DFT results

Ti3CrAl2 [Cmmm] was studied in r²SCAN, where its density of states at the Fermi level equals 0.28 per eV per atom.
Sm3TiSb5 [P63/mcm] was studied in r2SCAN+rVV10, where its density of states at the Fermi level equals 0.35 per eV per atom.
Within r²SCAN, DyMnB4 [Pbam, No. 55] is found to have a density of states at the Fermi level of 0.25 per eV per atom.
Within r²SCAN, Sr3Ca2Rh2 [C2/m] is found to have a density of states at the Fermi level of 0.50 per eV per atom.
Within r²SCAN, CaMgAgGe2 [I-4m2] is found to have a density of states at the Fermi level of 0.19 per eV per atom.
Ca2PdGe [P21/m] was studied in r²SCAN, where its density of states at the Fermi level equals 0.25 per eV per atom.
Within r²SCAN, TaNbFe [I4mm] is found to have a density of states at the Fermi level of 0.44 per eV per atom.
Within r²SCAN, CaLa3Pd8 [R3m, No. 160] is found to have a density of states at the Fermi level of 0.45 per eV per atom.
YZn3Mn4O12 [Im-3, No. 204] was studied in r2SCAN+U, where its density of states at the Fermi level equals 0.10 per eV per atom.
Within r²SCAN, Y3RhPt2Zn2Sn [Amm2, No. 38] is found to have a density of states at the Fermi level of 0.62 per eV per atom.
TaNbMnB4 [Imm2, No. 44] was studied in r²SCAN, where its density of states at the Fermi level equals 0.24 per eV per atom.
Within r²SCAN, Pd3Cu3Au2 [Pmmm, No. 47] is found to have a density of states at the Fermi level of 0.36 per eV per atom.
Within r²SCAN, SrMg4Rh2 [P42/mnm, No. 136] is found to have a density of states at the Fermi level of 0.38 per eV per atom.
Nb2FeSi2 [Immm, No. 71] was studied in r²SCAN, where its density of states at the Fermi level equals 0.49 per eV per atom.
Ta3V2Ru [P4/mmm, No. 123] was studied in r²SCAN, where its density of states at the Fermi level equals 0.87 per eV per atom.
Within r²SCAN, SrFe2AsN [Cmcm, No. 63] is found to have a density of states at the Fermi level of 0.11 per eV per atom.
Within r²SCAN, ScCr2B6 [P6/mmm] is found to have a density of states at the Fermi level of 0.20 per eV per atom.
Within r²SCAN, Sr5Si4 [C2/m] is found to have a density of states at the Fermi level of 0.32 per eV per atom.
Within r²SCAN, Ti3MnC2As2 [P3m1, No. 156] is found to have a density of states at the Fermi level of 0.47 per eV per atom.
Ca2Pd6SiB [R-3m, No. 166] was studied in r²SCAN, where its density of states at the Fermi level equals 0.35 per eV per atom.
Within r²SCAN, Nb2CSe [P63/mmc, No. 194] is found to have a density of states at the Fermi level of 0.44 per eV per atom.
Zr2InB2 [Cmmm, No. 65] was studied in r²SCAN, where its density of states at the Fermi level equals 0.33 per eV per atom.
Within r²SCAN, Sr2Pd2Ga [C2/c, No. 15] is found to have a density of states at the Fermi level of 0.23 per eV per atom.
Within r²SCAN, MnZn15 [P-6m2, No. 187] is found to have a density of states at the Fermi level of 0.21 per eV per atom.
Within r²SCAN, Ta13Mo3 [Amm2, No. 38] is found to have a density of states at the Fermi level of 1.09 per eV per atom.
Y2Pt4In3Sn [P-4m2] was studied in r²SCAN, where its density of states at the Fermi level equals 0.33 per eV per atom.
Within r²SCAN, La4Y3Mg [P4/mmm, No. 123] is found to have a density of states at the Fermi level of 0.93 per eV per atom.
FeCl3F4 [P-1, No. 2] was studied in r2SCAN+U+rVV10, where its density of states at the Fermi level equals 0.27 per eV per atom.
Within r²SCAN, Ag12Zn3Ga [P4/mmm, No. 123] is found to have a density of states at the Fermi level of 0.27 per eV per atom.
Within r²SCAN, Mg2Pd2Au [C2/m, No. 12] is found to have a density of states at the Fermi level of 0.32 per eV per atom.
Pu3O5N [C2/c, No. 15] was studied in r2SCAN+U, where its density of states at the Fermi level equals 0.031 per eV per atom.
Within r²SCAN, Hf6SiBi2 [P-62m] is found to have a density of states at the Fermi level of 0.49 per eV per atom.